SiC (C2/m), -3.6% uniaxial strain along [100] by DFT (PBEsol) => calculated VBM–CBM gap 0.00 eV; vs experimental value: unstrained SiC (6H, P63mc): band gap 3.0 eV (indirect)
CaRhB (P4/nmm, #129) by r2SCAN+rVV10 => layer height h from lowest to highest nucleus 4.60 Å, layer strain upon isolation from the bulk -0.6 %, layer-to-layer distance in the crystal 7.95 Å, shortest interlayer contact 4.20 Å
Zn2BeS3 (Cmc2_1, #36), S-site P (PS) by r2SCAN+rVV10, against HSE06's band edges => acceptor ionization energy ΔEA from the valence band edge 1.06 eV, deepest defect energy level (above the VBM or below the CBM, whichever is closer) 1.06 eV, peak position of the acceptor luminescence band 2.86 eV, classical energy barrier to non-radiative capture at the defect 4.94 eV
hexagonal ZnS(10-10) [4H polytype] on top of monoclinic AlNbO4(001) by r2SCAN+rVV10 => work of separation W_sep 0.55 J m⁻², minimum interfacial distance 2.05 Å, dipole potential step across the interface 0.66 eV